DFT results

compound; space group; theory; result; lab value
hexagonal tantalum diboride; -; PBEsol; "cell length a 3.087 angstrom; lattice constant c 3.281 angstrom; theoretical density 12.42 g/cm³; average nearest-neighbor distance 1.996 angstrom"; a = 3.08, c = 3.27 Å (AlB2 type), density 12.58 g/cm³
orthorhombic Sr₄SnTe₅; Imm2; r²SCAN; "theoretical density 4.97 g/cm³; signed distance to the hull of all other phases (positive above) 15 meV/atom; cohesive energy per atom 3.85 eV atom⁻¹"; -